First-principles data

Task: estimate the r2SCAN with HSE06 band edges result for a Li_Ca center in monoclinic Ca₂HfZrO₆ (P2₁/c, monoclinic) (in the growth that favours it most).
Answer: formation energy (EF = Eg/2) 0.00 eV

Q: What does PBEsol give for orthorhombic Zn₂VN₃ (Cmc2₁, orthorhombic)?
A: The lowest zone-center optical phonon frequency (negative if imaginary) is 107.5 1/cm, the directionally averaged lattice thermal conductivity κL at 300 K is 24.22 W/(m·K) and the average lattice thermal conductivity of the isotopically pure crystal at 300 K is 25.16 W/(m·K).

Task: estimate the r2SCAN + spin-orbit coupling result for orthorhombic CoRhPt₂ (Cmmm, orthorhombic).
Answer: Co orbital moment for magnetization along the b axis 0.099 μB and Pt orbital moment for magnetization along the a axis 0.049 μB

Q: What does r2SCAN give for rhombohedral Ba₆H₈S (R-3, rhombohedral)?
A: The Vzz at the Ba nucleus is -9.08 ×10²¹ V/m², the (Vxx − Vyy)/Vzz at the Ba site is 0.59, the Ba NQCC (absolute value) is 51.8 MHz, the frequency of the uppermost Ba NQR line is 27.4 MHz, the Vzz at the S nucleus is -1.23 ×10²¹ V/m² and the (Vxx − Vyy)/Vzz at the S site is 0.00.